DFT results

DFT-r2SCAN run on Mg2Ti2Zr (I4/mmm) finished: conventional cell volume (10 atoms) = 203.6 Å³
DFT-r2SCAN run on Cd6Ga2N (Fm-3m, no. 225) finished: conventional cell volume = 713.3 Å³, number of atoms in the cell = 36, volume per atom = 19.81 Å³
r²SCAN+U run on TiClF2 (Cm) finished: conventional cell volume = 138.0 Å³, number of formula units Z = 2, volume per atom = 17.25 Å³
r²SCAN+D3(BJ) run on ZnSnF6 (P312, no. 149) finished: conventional cell volume = 100.0 Å³, number of atoms in the cell = 8
DFT-r2SCAN run on Zr30In5CBi18 (R-3m, no. 166) finished: conventional cell volume (hexagonal axes) = 3708 Å³, number of atoms in the cell = 162
DFT-HSE06 run on CsLi2BiBr6 (R-3, no. 148) finished: conventional cell volume (hexagonal axes, Z = 3) = 1128 Å³, volume per atom = 37.59 Å³
SevenNet-0 (machine-learned potential) run on ZrNH (F-43m, no. 216) finished: conventional cell volume = 131.1 Å³, number of formula units Z = 4, volume per atom = 10.93 Å³
DFT-PBEsol run on SrGa2 (P6/mmm, no. 191) finished: conventional cell volume (3 atoms) = 75.96 Å³
MACE-MPA-0 (machine-learned potential) run on TiNiS2 (Imm2, no. 44) finished: conventional cell volume = 237.6 Å³, number of atoms in the cell = 16
EAM (force field) run on Ta2W2Mo (R-3m, no. 166) finished: conventional cell volume (hexagonal axes) = 248.4 Å³, number of atoms in the cell = 15
DFT-PBEsol run on CdZnO2 (R3m, no. 160) finished: conventional cell volume (hexagonal axes) = 165.4 Å³, number of formula units Z = 3
DFT-PBE run on CuAlTe2 (I-42d) finished: conventional cell volume = 450.1 Å³, number of formula units Z = 4, volume per atom = 28.13 Å³
rev-vdW-DF2 run on MnSnN2 (P3m1) finished: conventional cell volume = 58.84 Å³, number of formula units Z = 1
DFT-PBE run on PbTa2SiC2Ge2 (P2) finished: conventional cell volume = 154.6 Å³, number of atoms in the cell = 8
DFT-PBEsol run on Ba2CrNpO6 (Fm-3m, no. 225) finished: conventional cell volume = 552.4 Å³, number of formula units Z = 4, volume per atom = 13.81 Å³
DFT-PBEsol run on La2Pd2Cu (Immm, no. 71) finished: conventional cell volume (Z = 2) = 214.4 Å³, volume per atom = 21.44 Å³